Calculated properties

Formula; Symmetry; Method; Result
Na2YbCl4; I4/mmm; PET-OMat-S (machine-learned potential); "unit cell volume 402.8 Å³; number of atoms in the cell 14; volume per atom 28.77 Å³"
Ga3AlSb2As2; Pm; PET-OMat-S (machine-learned potential); "volume of the unit cell 213.6 Å³; number of formula units Z 1"
ZrRuCo5Ge6; Cmm2; PET-OMat-S (machine-learned potential); conventional cell volume (Z = 2) 356.1 Å³
AgTaO3; R3c; DFT (PBE); "volume of the unit cell (hexagonal axes, Z = 6) 374.1 Å³; volume per atom 12.47 Å³"
CuMnO2; P-1; DFT (PBEsol); conventional cell volume (4 atoms) 44.66 Å³
NaLaScSbO6; P2_1; hybrid DFT (HSE06); conventional cell volume (20 atoms) 252.2 Å³
PtNiCu2; P4/mmm; hybrid DFT (HSE06); "volume of the unit cell (Z = 1) 49.79 Å³; volume per atom 12.45 Å³"
CdMg2ZnS3Se; Cm; DFT (PBEsol); "unit-cell volume 368.2 Å³; number of formula units Z 2; volume per atom 23.01 Å³"
MgZn3SSe3; Cm; hybrid DFT (HSE06); "unit-cell volume 369.7 Å³; number of formula units Z 2; volume per atom 23.10 Å³"
Ca3SeO6; R-3; LAK; "cell volume (hexagonal axes) 372.3 Å³; number of atoms in the cell 30"
CaCoV3O10; P-1; PBE+U; "volume of the unit cell 392.1 Å³; number of formula units Z 2; volume per atom 13.07 Å³"
Hg2SSe; P3m1; revPBE; "unit cell volume 119.1 Å³; number of formula units Z 1"